Simulation summary

Formula; Symmetry; Functional; Result
Zr-Ta-Al-Ga compound Zr4Ta4Al3Ga; Amm2; HSE12+SOC; "unit cell volume 462.6 Å³; number of atoms in the cell 24"
scheelite-type calcium tungstate; -; r2SCAN; "cell volume V (24 atoms) 314.1 Å³; volume per atom 13.09 Å³"
Al2PAs; Pmc21; PBEsol; "cell volume V 173.2 Å³; number of formula units Z 2; volume per atom 21.65 Å³"
Gd3CrS6; C2/m; PBE; unit cell volume (20 atoms) 430.0 Å³
Bh PtCo; -; MACE-MPA-0 (machine-learned potential); "unit cell volume (2 atoms) 27.41 Å³; volume per atom 13.71 Å³"
Hf-Ru compound Hf3Ru2; P4/mmm; r2SCAN; volume of the conventional unit cell (10 atoms) 178.8 Å³
vanadium hafnium tungsten carbide VHfWC3; P-3m1; PBEsol; "unit cell volume (12 atoms) 124.0 Å³; volume per atom 10.33 Å³"
Ti-Au-Al compound TiAuAl; F-43m; PBEsol0; "unit cell volume 216.1 Å³; number of formula units Z 4"
cadmium scandium oxide CdSc3O; Pm-3m; PBEsol; cell volume V (Z = 1) 84.39 Å³
C15 Al2Ca; -; rev-vdW-DF2; unit cell volume (Z = 8) 504.7 Å³
In3Ga5P2As6; R3m; PET-OMAD-S (machine-learned potential); "cell volume V (hexagonal axes) 1156 Å³; number of formula units Z 3; volume per atom 24.08 Å³"
ScZr4Cu; P4/mmm; PBEsol; unit cell volume (Z = 1) 123.4 Å³
Cd3SSe2; Imm2; Stillinger-Weber (force field); "cell volume (Z = 2) 320.4 Å³; volume per atom 26.70 Å³"
AgAsSe; Pnma; r²SCAN+rVV10; unit cell volume (Z = 4) 301.1 Å³
titanium nickel phosphide TiNiP; P-6m2; r2SCAN; volume of the unit cell (3 atoms) 39.26 Å³
MoErO4F; P21/c; r2SCAN; "volume of the conventional unit cell (Z = 4) 380.5 Å³; volume per atom 13.59 Å³"
platinum disulfide (PtS2); R-3m; HSE06+D3; "conventional cell volume (hexagonal axes) 346.8 Å³; number of formula units Z 6; volume per atom 19.27 Å³"
calcium palladium copper germanide CaPdCuGe2; I-4m2; r2SCAN; "unit-cell volume (Z = 2) 180.8 Å³; volume per atom 18.08 Å³"
W-Rh-Zn compound W2RhZn; P4/nmm; r2SCAN; "unit-cell volume 118.5 Å³; number of atoms in the cell 8"
palladium diselenide (PdSe2); P63/mmc; optPBE-vdW; "unit-cell volume 131.3 Å³; number of formula units Z 2; volume per atom 21.89 Å³"
Rb6Au3ICl2; C2/m; r²SCAN+rVV10; "unit cell volume 957.4 Å³; number of atoms in the cell 24; volume per atom 39.89 Å³"
InGa3AsSb3; Cm; PBEsol; "volume of the unit cell 456.4 Å³; number of atoms in the cell 16"
Fe2SbSe; P-6m2; PBEsol; "cell volume V 62.38 Å³; number of atoms in the cell 4; volume per atom 15.60 Å³"
BiBaSe2F; P4/nmm; PBEsol; "unit-cell volume 265.4 Å³; number of atoms in the cell 10"